{"compound": "PtIr2RuLa8", "space_group": "#10", "system": "Mössbauer signal from 99Ru nuclei", "method": "r2SCAN", "isomer shift against Ru metal (Ru) [mm/s]": 0.41, "quadrupole coupling (Ru) [mm/s]": -0.49, "field gradient Vzz (Ru) [×10²¹ V/m²]": -6.39, "field gradient's asymmetry (Ru)": 0.39}